Cs2NaInBr6:Mo³⁺ under a pressure of 1 GPa by embedded-cluster CASCI(3,5) on r²SCAN orbitals → ²E level 1.219 eV, ⁴T_2 absorption 2.388 eV, Stokes shift energy of the ⁴T_2 level 0.484 eV, emission energy 1.219 eV
Cs2KInF6:Cr³⁺ under a pressure of 8 GPa by VASP and PySCF (embedded CASSCF) → ²E level 2.444 eV, ⁴T_2 absorption 1.849 eV, Stokes shift energy of the ⁴T_2 level 0.307 eV, emission energy 1.542 eV